Within r2SCAN, Er2(C2O4)(HPO3)2·4H2O [P-1, No. 2] is found to have an Er a-axis RMS displacement at 298 K of 0.074 Å, a u_rms(Er) along b at 298 K of 0.074 Å, an rms vibrational amplitude of erbium in the c direction at 298 K of 0.091 Å, a H a-axis RMS displacement at 298 K of 0.196 Å, a u_rms(H) along b at 298 K of 0.203 Å and an rms vibrational amplitude of hydrogen in the c direction at 298 K of 0.166 Å.
NbBa2N3 [C2/c, No. 15] was studied in r2SCAN, where its Ba a-axis RMS displacement at 298 K equals 0.107 Å, its u_rms(Ba) along b at 298 K equals 0.095 Å, its rms vibrational amplitude of barium in the c direction at 298 K equals 0.097 Å, its Nb a-axis RMS displacement at 298 K equals 0.070 Å, its u_rms(Nb) along b at 298 K equals 0.077 Å and its rms vibrational amplitude of niobium in the c direction at 298 K equals 0.072 Å.
La3MnFeS7 [P63] was studied in r2SCAN, where its rms vibrational amplitude of lanthanum in the c direction at 298 K equals 0.105 Å, its rms displacement of La perpendicular to c at 298 K equals 0.090 Å, its rms vibrational amplitude of manganese in the c direction at 298 K equals 0.097 Å, its rms displacement of Mn perpendicular to c at 298 K equals 0.104 Å, its rms vibrational amplitude of iron in the c direction at 298 K equals 0.084 Å and its rms displacement of Fe perpendicular to c at 298 K equals 0.098 Å.
HgAg2GeTe3Se [Cm, No. 8] was studied in r²SCAN+rVV10, where its Ge a-axis RMS displacement at 298 K equals 0.130 Å, its u_rms(Ge) along b at 298 K equals 0.117 Å, its Te a-axis RMS displacement at 298 K equals 0.161 Å and its u_rms(Te) along b at 298 K equals 0.148 Å.
Within r2SCAN, InAu4Ag4 [I4/mmm, No. 139] is found to have an rms vibrational amplitude of silver in the c direction at 298 K of 0.107 Å, an rms displacement of Ag perpendicular to c at 298 K of 0.107 Å, an rms vibrational amplitude of gold in the c direction at 298 K of 0.108 Å, an rms displacement of Au perpendicular to c at 298 K of 0.109 Å, an rms vibrational amplitude of indium in the c direction at 298 K of 0.106 Å and an rms displacement of In perpendicular to c at 298 K of 0.104 Å.
Sn2Mg2AsP3 [C2, No. 5] was studied in r²SCAN+rVV10, where its As a-axis RMS displacement at 298 K equals 0.106 Å, its u_rms(As) along b at 298 K equals 0.100 Å, its rms vibrational amplitude of arsenic in the c direction at 298 K equals 0.104 Å, its P a-axis RMS displacement at 298 K equals 0.101 Å, its u_rms(P) along b at 298 K equals 0.101 Å and its rms vibrational amplitude of phosphorus in the c direction at 298 K equals 0.101 Å.
Within r2SCAN, SnNiY [Pnma, No. 62] is found to have an Y a-axis RMS displacement at 298 K of 0.080 Å, a u_rms(Y) along b at 298 K of 0.089 Å, an rms vibrational amplitude of yttrium in the c direction at 298 K of 0.087 Å, a Ni a-axis RMS displacement at 298 K of 0.111 Å, a u_rms(Ni) along b at 298 K of 0.085 Å and an rms vibrational amplitude of nickel in the c direction at 298 K of 0.088 Å.
TaCa2N3 [Cmc21, No. 36] was studied in r2SCAN, where its Ca a-axis RMS displacement at 298 K equals 0.082 Å, its u_rms(Ca) along b at 298 K equals 0.081 Å, its rms vibrational amplitude of calcium in the c direction at 298 K equals 0.085 Å, its Ta a-axis RMS displacement at 298 K equals 0.066 Å, its u_rms(Ta) along b at 298 K equals 0.059 Å and its rms vibrational amplitude of tantalum in the c direction at 298 K equals 0.075 Å.
RuSnSbO6 [P42nm, No. 102] was studied in r2SCAN, where its rms vibrational amplitude of oxygen in the c direction at 298 K equals 0.062 Å and its rms displacement of O perpendicular to c at 298 K equals 0.078 Å.
ZnGeF6 [R-3] was studied in r2SCAN, where its rms vibrational amplitude of zinc in the c direction at 298 K equals 0.087 Å, its rms displacement of Zn perpendicular to c at 298 K equals 0.092 Å, its rms vibrational amplitude of germanium in the c direction at 298 K equals 0.075 Å, its rms displacement of Ge perpendicular to c at 298 K equals 0.080 Å, its rms vibrational amplitude of fluorine in the c direction at 298 K equals 0.110 Å and its rms displacement of F perpendicular to c at 298 K equals 0.109 Å.
Within r²SCAN+rVV10, LiRbCl2 [Cmcm, No. 63] is found to have a Rb a-axis RMS displacement at 298 K of 0.137 Å, a u_rms(Rb) along b at 298 K of 0.146 Å, an rms vibrational amplitude of rubidium in the c direction at 298 K of 0.189 Å, a Li a-axis RMS displacement at 298 K of 0.158 Å, a u_rms(Li) along b at 298 K of 0.150 Å and an rms vibrational amplitude of lithium in the c direction at 298 K of 0.157 Å.
BaGeV2O8 [P-3, No. 147] was studied in r2SCAN, where its rms vibrational amplitude of oxygen in the c direction at 298 K equals 0.107 Å and its rms displacement of O perpendicular to c at 298 K equals 0.106 Å.
Ba3Si6O12N2 [P-3, No. 147] was studied in r2SCAN, where its rms vibrational amplitude of nitrogen in the c direction at 298 K equals 0.100 Å and its rms displacement of N perpendicular to c at 298 K equals 0.065 Å.
Within r2SCAN, Sr2GeO4 [P21/c, No. 14] is found to have a Sr a-axis RMS displacement at 298 K of 0.093 Å, a u_rms(Sr) along b at 298 K of 0.078 Å, an rms vibrational amplitude of strontium in the c direction at 298 K of 0.091 Å, a Ge a-axis RMS displacement at 298 K of 0.072 Å, a u_rms(Ge) along b at 298 K of 0.067 Å and an rms vibrational amplitude of germanium in the c direction at 298 K of 0.074 Å.
2H-ScCuO2 was studied in r2SCAN, where its rms vibrational amplitude of copper in the c direction at 298 K equals 0.066 Å, its rms displacement of Cu perpendicular to c at 298 K equals 0.139 Å, its rms vibrational amplitude of scandium in the c direction at 298 K equals 0.094 Å, its rms displacement of Sc perpendicular to c at 298 K equals 0.064 Å, its rms vibrational amplitude of oxygen in the c direction at 298 K equals 0.070 Å and its rms displacement of O perpendicular to c at 298 K equals 0.080 Å.
CrAlIn2O6 [R3, No. 146] was studied in r²SCAN+U, where its rms vibrational amplitude of oxygen in the c direction at 298 K equals 0.072 Å and its rms displacement of O perpendicular to c at 298 K equals 0.065 Å.
Ag2GaAlSe4 [I-4] was studied in r²SCAN+rVV10, where its rms vibrational amplitude of silver in the c direction at 298 K equals 0.192 Å, its rms displacement of Ag perpendicular to c at 298 K equals 0.186 Å, its rms vibrational amplitude of gallium in the c direction at 298 K equals 0.119 Å, its rms displacement of Ga perpendicular to c at 298 K equals 0.117 Å, its rms vibrational amplitude of aluminum in the c direction at 298 K equals 0.116 Å and its rms displacement of Al perpendicular to c at 298 K equals 0.115 Å.
Within r²SCAN+U, 8H-BaMnO3 [P63/mmc] is found to have an rms vibrational amplitude of barium in the c direction at 298 K of 0.111 Å, an rms displacement of Ba perpendicular to c at 298 K of 0.077 Å, an rms vibrational amplitude of manganese in the c direction at 298 K of 0.058 Å, an rms displacement of Mn perpendicular to c at 298 K of 0.062 Å, an rms vibrational amplitude of oxygen in the c direction at 298 K of 0.080 Å and an rms displacement of O perpendicular to c at 298 K of 0.081 Å.
MgCdSe2 [I-42d] was studied in r²SCAN+rVV10, where its rms vibrational amplitude of magnesium in the c direction at 298 K equals 0.126 Å, its rms displacement of Mg perpendicular to c at 298 K equals 0.128 Å, its rms vibrational amplitude of cadmium in the c direction at 298 K equals 0.138 Å, its rms displacement of Cd perpendicular to c at 298 K equals 0.138 Å, its rms vibrational amplitude of selenium in the c direction at 298 K equals 0.119 Å and its rms displacement of Se perpendicular to c at 298 K equals 0.120 Å.
Within r2SCAN, ZnCdGe2As4 [I-4, No. 82] is found to have an rms vibrational amplitude of cadmium in the c direction at 298 K of 0.122 Å, an rms displacement of Cd perpendicular to c at 298 K of 0.116 Å, an rms vibrational amplitude of zinc in the c direction at 298 K of 0.115 Å, an rms displacement of Zn perpendicular to c at 298 K of 0.114 Å, an rms vibrational amplitude of germanium in the c direction at 298 K of 0.089 Å and an rms displacement of Ge perpendicular to c at 298 K of 0.093 Å.
MnCoAsO6 [C2/c, No. 15] was studied in r²SCAN+U, where its As a-axis RMS displacement at 298 K equals 0.049 Å, its u_rms(As) along b at 298 K equals 0.050 Å, its rms vibrational amplitude of arsenic in the c direction at 298 K equals 0.058 Å, its O a-axis RMS displacement at 298 K equals 0.064 Å, its u_rms(O) along b at 298 K equals 0.064 Å and its rms vibrational amplitude of oxygen in the c direction at 298 K equals 0.068 Å.
Within r2SCAN, Ba6O5F [C2/m, No. 12] is found to have a F a-axis RMS displacement at 298 K of 0.122 Å, a u_rms(F) along b at 298 K of 0.119 Å and an rms vibrational amplitude of fluorine in the c direction at 298 K of 0.122 Å.
Within r2SCAN, RuSbO4 [P21/c, No. 14] is found to have a Ru a-axis RMS displacement at 298 K of 0.048 Å, a u_rms(Ru) along b at 298 K of 0.051 Å, an rms vibrational amplitude of ruthenium in the c direction at 298 K of 0.049 Å, a Sb a-axis RMS displacement at 298 K of 0.050 Å, a u_rms(Sb) along b at 298 K of 0.051 Å and an rms vibrational amplitude of antimony in the c direction at 298 K of 0.049 Å.
AlSr3P3 [Cmce, No. 64] was studied in r²SCAN+rVV10, where its Sr a-axis RMS displacement at 298 K equals 0.103 Å, its u_rms(Sr) along b at 298 K equals 0.105 Å, its rms vibrational amplitude of strontium in the c direction at 298 K equals 0.099 Å, its Al a-axis RMS displacement at 298 K equals 0.090 Å, its u_rms(Al) along b at 298 K equals 0.089 Å and its rms vibrational amplitude of aluminum in the c direction at 298 K equals 0.091 Å.
Mn4RhS8 [C2/m] was studied in r2SCAN, where its Mn a-axis RMS displacement at 298 K equals 0.093 Å, its u_rms(Mn) along b at 298 K equals 0.080 Å, its rms vibrational amplitude of manganese in the c direction at 298 K equals 0.086 Å, its Rh a-axis RMS displacement at 298 K equals 0.073 Å, its u_rms(Rh) along b at 298 K equals 0.073 Å and its rms vibrational amplitude of rhodium in the c direction at 298 K equals 0.074 Å.
TiIn3Y3Te8 [R-3m, No. 166] was studied in r²SCAN+rVV10, where its rms vibrational amplitude of yttrium in the c direction at 298 K equals 0.114 Å, its rms displacement of Y perpendicular to c at 298 K equals 0.101 Å, its rms vibrational amplitude of indium in the c direction at 298 K equals 0.134 Å, its rms displacement of In perpendicular to c at 298 K equals 0.147 Å, its rms vibrational amplitude of titanium in the c direction at 298 K equals 0.109 Å and its rms displacement of Ti perpendicular to c at 298 K equals 0.115 Å.
Ba2Si5N8 [Pmn21] was studied in r2SCAN, where its N a-axis RMS displacement at 298 K equals 0.068 Å, its u_rms(N) along b at 298 K equals 0.065 Å and its rms vibrational amplitude of nitrogen in the c direction at 298 K equals 0.072 Å.
In(SeO3)(OH) [P-1] was studied in r2SCAN, where its Se a-axis RMS displacement at 298 K equals 0.086 Å, its u_rms(Se) along b at 298 K equals 0.097 Å, its rms vibrational amplitude of selenium in the c direction at 298 K equals 0.098 Å, its O a-axis RMS displacement at 298 K equals 0.100 Å, its u_rms(O) along b at 298 K equals 0.126 Å and its rms vibrational amplitude of oxygen in the c direction at 298 K equals 0.127 Å.
Within r2SCAN, Ga2EuSi2O8 [P-3, No. 147] is found to have an rms vibrational amplitude of europium in the c direction at 298 K of 0.087 Å, an rms displacement of Eu perpendicular to c at 298 K of 0.102 Å, an rms vibrational amplitude of gallium in the c direction at 298 K of 0.079 Å, an rms displacement of Ga perpendicular to c at 298 K of 0.076 Å, an rms vibrational amplitude of silicon in the c direction at 298 K of 0.079 Å and an rms displacement of Si perpendicular to c at 298 K of 0.072 Å.
Within r2SCAN, ZrHf3O8 [P1, No. 1] is found to have an O a-axis RMS displacement at 298 K of 0.068 Å, a u_rms(O) along b at 298 K of 0.071 Å and an rms vibrational amplitude of oxygen in the c direction at 298 K of 0.067 Å.
Within r²SCAN+U, VMg3O4 [Cmmm, No. 65] is found to have an O a-axis RMS displacement at 298 K of 0.063 Å, a u_rms(O) along b at 298 K of 0.064 Å and an rms vibrational amplitude of oxygen in the c direction at 298 K of 0.063 Å.
YCu3O8Se2Cl [Pmmn, No. 59] was studied in r2SCAN, where its Y a-axis RMS displacement at 298 K equals 0.077 Å, its u_rms(Y) along b at 298 K equals 0.076 Å, its rms vibrational amplitude of yttrium in the c direction at 298 K equals 0.078 Å, its Cu a-axis RMS displacement at 298 K equals 0.114 Å, its u_rms(Cu) along b at 298 K equals 0.109 Å and its rms vibrational amplitude of copper in the c direction at 298 K equals 0.088 Å.